Within r2SCAN+rVV10, the SrF2(111)/NaYS2(0001) interface is found to have a work of separation of 0.433 J/m², a shortest distance across of 2.37 Å and an interface dipole of 0.943 eV. the Cu3Al(100)/rhombohedral InSe(0001) interface was studied in r2SCAN+rVV10 (remark: this method failed a lab check: work of separation), where its work of separation equals 0.52 J/m². the Zr(0001)/ZnAs(001) interface was studied in r2SCAN+rVV10 (remark: this method failed a lab check: work of separation), where its work of separation equals 2.69 J/m². the hexagonal CdSe(10-10)/Ag2BaGeS4(001) interface was studied in r2SCAN+rVV10, where its work of separation equals 0.504 J/m², its shortest distance across equals 2.66 Å and its interface dipole equals 0.495 eV. Fm-3m VN(100) on R-3m RbHoS2(10-14), fit 2 was studied in r2SCAN+rVV10 (remark: this method failed a lab check: work of separation), where its work of separation equals 0.988 J/m². the Yb3Si5(10-10)/SrIn2P2(0001) interface was studied in r2SCAN+rVV10 (remark: this method failed a lab check: work of separation), where its work of separation equals 1.88 J/m². the Sr3V2O8(0001)/Al5C3N(0001) interface was studied in r2SCAN+rVV10, where its work of separation equals 0.867 J/m², its shortest distance across equals 1.90 Å and its interface dipole equals -3.04 eV. the SrMg2Sb2(0001)/CaS(100) interface was studied in r2SCAN+rVV10, where its work of separation equals 0.761 J/m², its shortest distance across equals 2.57 Å and its interface dipole equals 0.852 eV. the Cu2GeTe3(101)/rhombohedral InSe(0001) interface was studied in r2SCAN+rVV10 (remark: this method failed a lab check: work of separation), where its work of separation equals 0.25 J/m². Within r2SCAN+rVV10, the In(110)/HoMg(100) interface is found to have a work of separation of 2.35 J/m², a shortest distance across of 3.04 Å and a contact potential of 1.05 eV. Within r2SCAN+rVV10, the NaBr(110)/Ca2SnO4(010) interface is found to have a work of separation of 1.03 J/m², a shortest distance across of 2.23 Å and an interface dipole of 0.697 eV. the PrH2(111)/Lu2SiO5(10-1) interface was studied in r2SCAN+rVV10 (remark: this method failed a lab check: work of separation), where its work of separation equals 1.02 J/m². the YMg(111)/cubic ZrO2(111) interface was studied in r2SCAN+rVV10 (remark: this method failed a lab check: work of separation), where its work of separation equals 1.34 J/m². Fd-3m LuRh2(111) on P21/c Co2Al9(001) was studied in r2SCAN+rVV10, where its work of separation equals 4.45 J/m², its shortest distance across equals 2.35 Å and its contact potential equals 1.09 eV. Within r2SCAN+rVV10, Pnnm PtGe2(110) on F-43m InP(110) (remark: this method failed a lab check: work of separation) is found to have a work of separation of 0.87 J/m². Within r2SCAN+rVV10, the Mo3Ga(110)/SrY2O4(001) interface (remark: this method failed a lab check: work of separation) is found to have a work of separation of 1.75 J/m².